DFT results

- scandium oxybromide (ScOBr) (space group Pmmn, orthorhombic): rev-vdW-DF2 net moment 0.00 μB/formula unit
- iron palladium (FePd) (space group I41/amd, tetragonal): LAK net magnetic moment 3.49 μB per formula unit
- CoRu2Cu (space group P4/mmm, tetragonal): r2SCAN+rVV10 (remark: doubtful; another spin order may be lower) net moment per formula unit 2.67 μB
- NbRuBe4 (space group F-43m, cubic): DFT-r2SCAN net magnetisation per formula unit 0.00 μ_B
- Mg2VO3 (space group Immm): r2SCAN+U total spin moment per formula unit 0.00 μB
- V2Fe8Co13B6 (space group Fm-3m, cubic): DFT-PBE (remark: another spin order may be lower) total spin moment 26.77 μB per formula unit
- VAlB (space group Cmcm, orthorhombic): DFT-PBE magnetic moment 0.00 μB per formula unit
- Zn2SiS4 (space group C2221, orthorhombic): DFT-r2SCAN total magnetic moment 0.00 μB/formula unit
- CaFeF6 (space group P-1): r2SCAN+U (remark: the magnetic order is undecided) magnetic moment 0.00 μB per formula unit
- Co3IrC (space group Pm-3m): DFT-PBE (remark: another spin order may be lower) net moment per formula unit 4.59 μB
- C15 LuFe2: BEEF-vdW magnetic moment per formula unit 3.39 μB
- Mg3ZnTe4 (space group I-42m, tetragonal): r2SCAN+rVV10 magnetic moment 0.00 μB/formula unit
- Ru2CoNi2Al5 (space group P4/mmm, tetragonal): PBEsol+SOC total spin moment per formula unit 0.41 μB
- Ta2RuPdSn2 (space group I-42d): DFT-PBE total magnetic moment 0.00 μB/formula unit
- NbCuAg (space group P4/nmm, tetragonal): DFT-r2SCAN total magnetic moment per formula unit 0.00 μB
- Co4AlInGaGe (space group Pmm2, orthorhombic): PBEsol+SOC (remark: another spin order may be lower) net moment 1.72 μB/formula unit
- neptunium trihydride (NpH3) (space group P-3m1, trigonal): DFT-PBEsol M_tot 0.00 μB per formula unit
- CuInGeSe4 (space group I-4): DFT-r2SCAN magnetic moment 0.00 μB per formula unit
- ZnIn2SnO6 (space group R3, rhombohedral): DFT-r2SCAN M_tot 0.00 μB per formula unit
- Zn4SbSe2Br (space group I-42m, tetragonal): DFT-r2SCAN total magnetic moment 0.00 μB/formula unit
- NaPt3O6 (space group Cmmm, orthorhombic): DFT-r2SCAN (remark: the magnetic order is undecided) total spin moment 0.62 μB/formula unit
- silicon monoselenide (SiSe) (space group Pnma, orthorhombic): vdW-DF-cx total spin moment per formula unit 0.00 μB
- NaLaCrO4 (space group P4/nmm, tetragonal): DFT-r2SCAN (remark: another spin order may be lower) total magnetic moment per formula unit 2.00 μB
- ZrFeNi2Pd2 (space group Imm2, orthorhombic): DFT-r2SCAN (remark: another spin order may be lower) total magnetic moment per formula unit 3.68 μB
- SrGaGe (space group P63/mmc): DFT-r2SCAN total magnetic moment 0.00 μB/formula unit
- MgWSi2 (space group P4/mmm, tetragonal): DFT-r2SCAN net magnetic moment 0.00 μB/formula unit
- Ti7SiO16 (space group R-3, rhombohedral): r2SCANh magnetic moment 0.00 μB per formula unit
- Si2Se3S (space group P21, monoclinic): r2SCAN+rVV10 total magnetic moment per formula unit 0.00 μB
- CsAgO2 (space group Cmcm, orthorhombic): DFT-r2SCAN net moment 0.00 μB/formula unit
- Mg2CoNb2O8 (space group C2/c): r2SCAN+U magnetic moment 3.00 μB/formula unit
- YFe2Si2 (space group I4/mmm, tetragonal): DFT-r2SCAN M_tot 5.02 μB per formula unit
- CuZnAuSiTe4 (space group I-4, tetragonal): HSE06+D3 magnetic moment 0.00 μB per formula unit